Task: estimate the r2SCAN meta-GGA result for Al1 Ca1 Rh1 in Pnma.
Answer: elastic constant (C44) 47.5 GPa, elastic constant (C55) 31.7 GPa and elastic constant (C66) 29.2 GPa

Q: What does r²SCAN+U give for K1 Mn1 O12 P4 in C2/m (remark: elastically unstable)?
A: The elastic constant (C46) is -8.3 GPa.

Q: What does r2SCAN meta-GGA give for Cu1 O2 Ti4 in Cmcm?
A: The elastic constant (C11) is 287 GPa, the elastic constant (C12) is 155 GPa, the elastic constant (C13) is 133 GPa, the elastic constant (C22) is 279 GPa, the elastic constant (C23) is 130 GPa and the elastic constant (C33) is 332 GPa.

Q: What does r2SCAN meta-GGA give for Ca1 Cu1 O8 W2 in P$\bar{1}$?
A: The elastic constant (C24) is -31.8 GPa, the elastic constant (C25) is -22.0 GPa, the elastic constant (C26) is -11.3 GPa, the elastic constant (C34) is -9.9 GPa, the elastic constant (C35) is 14.5 GPa and the elastic constant (C36) is -5.3 GPa.

Task: estimate the r2SCAN meta-GGA result for N5 Ta1 Y4 in I4.
Answer: elastic constant (C16) -8.1 GPa

Q: What does r2SCAN meta-GGA give for goosecreekite (CaAl$_{2}$Si$_{6}$O$_{16}$·5H$_{2}$O)?
A: The elastic constant (C11) is 90.8 GPa, the elastic constant (C12) is 21.7 GPa, the elastic constant (C13) is 25.9 GPa, the elastic constant (C22) is 87.3 GPa, the elastic constant (C23) is 46.9 GPa and the elastic constant (C33) is 138 GPa.

Task: estimate the r2SCAN meta-GGA result for Mg1 Sc1 Sn1 Zn1 in Pmmm.
Answer: elastic constant (C11) 136 GPa, elastic constant (C12) 56.0 GPa, elastic constant (C13) 41.7 GPa, elastic constant (C22) 132 GPa, elastic constant (C23) 23.7 GPa and elastic constant (C33) 119 GPa

Task: estimate the r2SCAN meta-GGA result for FeCo2Pd6 in C2/m.
Answer: elastic constant (C46) 6.9 GPa

Task: estimate the r2SCAN meta-GGA result for Ge6 Mn7 Y4 in Im$\bar{3}$m.
Answer: elastic constant (C11) 148 GPa, elastic constant (C12) 48.6 GPa and elastic constant (C44) 65.8 GPa

Task: estimate the r2SCAN meta-GGA result for MgIn3Sn4 in P4/mmm (remark: elastically unstable).
Answer: elastic constant (C11) 59.0 GPa, elastic constant (C12) 41.8 GPa, elastic constant (C13) 44.0 GPa, elastic constant (C33) 44.8 GPa, elastic constant (C44) -1.1 GPa and elastic constant (C66) 2.4 GPa

Task: estimate the r²SCAN+rVV10 result for P1 Sn1 Te3 in Pc.
Answer: elastic constant (C11) 40.1 GPa, elastic constant (C12) 19.9 GPa, elastic constant (C13) 8.7 GPa, elastic constant (C22) 35.5 GPa, elastic constant (C23) 16.2 GPa and elastic constant (C33) 30.8 GPa

Task: estimate the r²SCAN+U result for Cu5 H2 Mn2 O18 P4 in P$\bar{1}$.
Answer: elastic constant (C44) 63.2 GPa, elastic constant (C55) 58.2 GPa, elastic constant (C66) 47.8 GPa, elastic constant (C14) -11.4 GPa, elastic constant (C15) -8.9 GPa and elastic constant (C16) 17.7 GPa